Formula, Symmetry, System, Method, Remark, Result
Ba₄Bi₂O, P2₁/m, hole transport, r2SCAN+SOC, "The undoped crystal's own electrons and holes change the coefficient by 10 μV/K or more up to 10¹⁸ per cm³ at 600 K and up to 10¹⁹ at 900 K, and the second set's often at heavier doping and lower temperature too. Those values hang on the gap, and on giving electrons and holes the same relaxation time. r2SCAN usually makes a gap too narrow. HSE06 gives these bands a gap of 0.61 eV", "S (600 K, doping 1e+18 cm⁻³) 530 uV/K; S (600 K, doping 1e+19 cm⁻³) 349 uV/K; S (600 K, doping 1e+20 cm⁻³) 171 uV/K; S (600 K, doping 1e+21 cm⁻³) 39 uV/K"
SrLaAgSe2S, Cmcm, holes, r2SCAN+SOC, -, "S (600 K, doping 1e+18 cm⁻³) 662 uV/K; S (600 K, doping 1e+19 cm⁻³) 464 uV/K; S (600 K, doping 1e+20 cm⁻³) 272 uV/K; S (600 K, doping 1e+21 cm⁻³) 121 uV/K"
AgAl(SO₄)₂, C2/m, hole transport, r2SCAN+SOC, "The holes are so heavy that they may hop rather than move in bands, which the calculation assumes", "S (600 K, doping 1e+18 cm⁻³) 799 uV/K; S (600 K, doping 1e+19 cm⁻³) 600 uV/K; S (600 K, doping 1e+20 cm⁻³) 402 uV/K; S (600 K, doping 1e+21 cm⁻³) 200 uV/K"
ZnSb₂, P2₁/c, hole transport, r2SCAN+SOC, "The undoped crystal's own electrons and holes change the coefficient by 10 μV/K or more up to 10¹⁸ per cm³ at 600 K and up to 10¹⁹ at 900 K, and the second set's often at heavier doping and lower temperature too. Those values hang on the gap, and on giving electrons and holes the same relaxation time. r2SCAN usually makes a gap too narrow. HSE06 gives these bands a gap of 0.80 eV", "S (600 K, doping 1e+18 cm⁻³) 470 uV/K; S (600 K, doping 1e+19 cm⁻³) 325 uV/K; S (600 K, doping 1e+20 cm⁻³) 140 uV/K; S (600 K, doping 1e+21 cm⁻³) 34 uV/K"
Sr₃LaTa₃O₁₂, R3m, hole transport, r2SCAN+SOC, -, "S (600 K, doping 1e+18 cm⁻³) 804 uV/K; S (600 K, doping 1e+19 cm⁻³) 606 uV/K; S (600 K, doping 1e+20 cm⁻³) 408 uV/K; S (600 K, doping 1e+21 cm⁻³) 216 uV/K"
beta-lithium aluminide, Fd-3m, conduction electrons, r2SCAN+SOC, "The undoped crystal's own electrons and holes change the coefficient by 10 μV/K or more up to 10²¹ per cm³ at 300 K, up to 10²¹ at 600 K and up to 10²¹ at 900 K, and the second set's often at heavier doping and lower temperature too. Those values hang on the overlap, and on giving electrons and holes the same relaxation time. r2SCAN can close a real gap. HSE06 gives these bands no gap", "S (600 K, doping 1e+18 cm⁻³) -24 uV/K; S (600 K, doping 1e+19 cm⁻³) -24 uV/K; S (600 K, doping 1e+20 cm⁻³) -27 uV/K; S (600 K, doping 1e+21 cm⁻³) -43 uV/K"
GaTaF₆, Fm-3m, hole transport, r2SCAN+SOC, -, "S (600 K, doping 1e+18 cm⁻³) 715 uV/K; S (600 K, doping 1e+19 cm⁻³) 517 uV/K; S (600 K, doping 1e+20 cm⁻³) 320 uV/K; S (600 K, doping 1e+21 cm⁻³) 138 uV/K"
Cu₂Al₂SeS₃, C2, conduction electrons, r2SCAN+SOC, -, "S (600 K, doping 1e+18 cm⁻³) -450 uV/K; S (600 K, doping 1e+19 cm⁻³) -264 uV/K; S (600 K, doping 1e+20 cm⁻³) -139 uV/K"
orthorhombic lithium orthothiostannate, -, hole transport, HSE06+SOC, -, "S (600 K, doping 1e+18 cm⁻³) 658 uV/K; S (600 K, doping 1e+19 cm⁻³) 460 uV/K; S (600 K, doping 1e+20 cm⁻³) 272 uV/K; S (600 K, doping 1e+21 cm⁻³) 122 uV/K"
MgTe₂O₅, Pbcn, hole transport, HSE06+SOC, -, "S (600 K, doping 1e+18 cm⁻³) 547 uV/K; S (600 K, doping 1e+19 cm⁻³) 350 uV/K; S (600 K, doping 1e+20 cm⁻³) 166 uV/K; S (600 K, doping 1e+21 cm⁻³) 47 uV/K"
Ag₃Bi₃TiS₈, R-3m, conduction electrons, HSE06+SOC, -, "S (600 K, doping 1e+18 cm⁻³) -664 uV/K; S (600 K, doping 1e+19 cm⁻³) -470 uV/K; S (600 K, doping 1e+20 cm⁻³) -289 uV/K; S (600 K, doping 1e+21 cm⁻³) -149 uV/K"
Ca₂ZnGe₂O₇, P-42₁m, conduction electrons, r2SCAN+SOC, -, "S (600 K, doping 1e+18 cm⁻³) -472 uV/K; S (600 K, doping 1e+19 cm⁻³) -277 uV/K; S (600 K, doping 1e+20 cm⁻³) -109 uV/K"
SrCaTe₂, R-3m, conduction electrons, HSE06+SOC, -, "S (600 K, doping 1e+18 cm⁻³) -568 uV/K; S (600 K, doping 1e+19 cm⁻³) -371 uV/K; S (600 K, doping 1e+20 cm⁻³) -184 uV/K; S (600 K, doping 1e+21 cm⁻³) -55 uV/K"
KZn4Sb3O12, R3, electrons, HSE06+SOC, -, "S (600 K, doping 1e+18 cm⁻³) -429 uV/K; S (600 K, doping 1e+19 cm⁻³) -236 uV/K; S (600 K, doping 1e+20 cm⁻³) -83 uV/K"
disodium diselenide, P6₃/mmc, hole transport, r2SCAN+SOC, "The undoped crystal's own electrons and holes change the coefficient by 10 μV/K or more up to 10¹⁸ per cm³ at 600 K and up to 10¹⁹ at 900 K, and the second set's often at heavier doping and lower temperature too. Those values, of which some even have their sign reversed, hang on the gap, and on giving electrons and holes the same relaxation time. r2SCAN usually makes a gap too narrow. HSE06 gives these bands a gap of 1.27 eV", "S (600 K, doping 1e+18 cm⁻³) 662 uV/K; S (600 K, doping 1e+19 cm⁻³) 477 uV/K; S (600 K, doping 1e+20 cm⁻³) 297 uV/K; S (600 K, doping 1e+21 cm⁻³) 152 uV/K"
vanadium diarsenide, C2/m, conduction electrons, r2SCAN+SOC, "The undoped crystal's own electrons and holes change the coefficient by 10 μV/K or more up to 10²⁰ per cm³ at 300 K, up to 10²¹ at 600 K and up to 10²¹ at 900 K, and the second set's often at heavier doping and lower temperature too. Those values hang on the overlap, and on giving electrons and holes the same relaxation time. r2SCAN can close a real gap. HSE06 gives these bands no gap", "S (600 K, doping 1e+18 cm⁻³) -27 uV/K; S (600 K, doping 1e+19 cm⁻³) -27 uV/K; S (600 K, doping 1e+20 cm⁻³) -34 uV/K; S (600 K, doping 1e+21 cm⁻³) -50 uV/K"
Ba₅Sb₄, Cmce, hole transport, HSE06+SOC, -, "S (600 K, doping 1e+18 cm⁻³) 512 uV/K; S (600 K, doping 1e+19 cm⁻³) 360 uV/K; S (600 K, doping 1e+20 cm⁻³) 171 uV/K; S (600 K, doping 1e+21 cm⁻³) 15 uV/K"
Sr₄Bi₂S, Cmce, hole transport, HSE06+SOC, -, "S (600 K, doping 1e+18 cm⁻³) 486 uV/K; S (600 K, doping 1e+19 cm⁻³) 299 uV/K; S (600 K, doping 1e+20 cm⁻³) 155 uV/K; S (600 K, doping 1e+21 cm⁻³) 53 uV/K"
Li₄Ba₃Sb₄, Immm, hole transport, HSE06+SOC, -, "S (600 K, doping 1e+18 cm⁻³) -2 uV/K; S (600 K, doping 1e+19 cm⁻³) 18 uV/K; S (600 K, doping 1e+20 cm⁻³) 118 uV/K; S (600 K, doping 1e+21 cm⁻³) 38 uV/K"
BiAsSe₃, P2₁/m, conduction electrons, r2SCAN+SOC, "The undoped crystal's own electrons and holes change the coefficient by 10 μV/K or more up to 10¹⁸ per cm³ at 300 K, up to 10¹⁹ at 600 K and up to 10²⁰ at 900 K, and the second set's often at heavier doping and lower temperature too. Those values, of which some even have their sign reversed, hang on the gap, and on giving electrons and holes the same relaxation time. r2SCAN usually makes a gap too narrow. HSE06 gives these bands a gap of 0.30 eV", "S (600 K, doping 1e+18 cm⁻³) 24 uV/K; S (600 K, doping 1e+19 cm⁻³) -114 uV/K; S (600 K, doping 1e+20 cm⁻³) -184 uV/K; S (600 K, doping 1e+21 cm⁻³) -50 uV/K"
C₆H₄AgN₅, P-1, conduction electrons, HSE06+SOC, "The electrons are so heavy that they may hop rather than move in bands, which the calculation assumes", "S (600 K, doping 1e+18 cm⁻³) -745 uV/K; S (600 K, doping 1e+19 cm⁻³) -547 uV/K; S (600 K, doping 1e+20 cm⁻³) -348 uV/K; S (600 K, doping 1e+21 cm⁻³) -144 uV/K"
sulvanite copper niobium sulfide, -, conduction electrons, HSE06+SOC, -, "S (600 K, doping 1e+18 cm⁻³) -703 uV/K; S (600 K, doping 1e+19 cm⁻³) -504 uV/K; S (600 K, doping 1e+20 cm⁻³) -308 uV/K; S (600 K, doping 1e+21 cm⁻³) -128 uV/K"
Zn2SnSiP4, I-4, electrons, r2SCAN+SOC, -, "S (600 K, doping 1e+18 cm⁻³) -523 uV/K; S (600 K, doping 1e+19 cm⁻³) -331 uV/K; S (600 K, doping 1e+20 cm⁻³) -182 uV/K; S (600 K, doping 1e+21 cm⁻³) -100 uV/K"
YAsOSe₂, P4/nmm, hole transport, r2SCAN+SOC, "The undoped crystal's own electrons and holes change the coefficient by 10 μV/K or more up to 10¹⁸ per cm³ at 300 K, up to 10¹⁹ at 600 K and up to 10²⁰ at 900 K, and the second set's often at heavier doping and lower temperature too. Those values, of which some even have their sign reversed, hang on the gap, and on giving electrons and holes the same relaxation time. r2SCAN usually makes a gap too narrow", "S (600 K, doping 1e+19 cm⁻³) 55 uV/K; S (600 K, doping 1e+20 cm⁻³) 82 uV/K; S (600 K, doping 1e+21 cm⁻³) 110 uV/K"